Calculated properties

CoCu4Al7 (Cmm2)
functional: PBEsol
cell volume: 332.5 Å³
number of formula units Z: 2

GdRhSb (No. 62)
functional: r2SCAN
cell volume: 259.1 Å³
number of formula units Z: 4

TlMnF₆ (No. 148)
functional: r2SCAN
cell volume (hexagonal axes, Z = 3): 353.0 Å³

PbSnO₃ (No. 148)
functional: rev-vdW-DF2
cell volume (hexagonal axes): 493.5 Å³
number of atoms in the cell: 30
volume per atom: 16.45 Å³

LiTlNpS₃ (No. 63)
functional: r2SCAN
cell volume (Z = 4): 589.0 Å³

bowieite (Rh₂S₃)
functional: rev-vdW-DF2
cell volume: 315.0 Å³
number of formula units Z: 4
volume per atom: 15.75 Å³

InAl₂CNO (No. 166)
functional: LDA
cell volume (hexagonal axes, Z = 6): 408.8 Å³

PdNiSn2 (Pmn21)
functional: MACE-MPA-0 (machine-learned potential)
cell volume: 149.0 Å³
number of atoms in the cell: 8
volume per atom: 18.62 Å³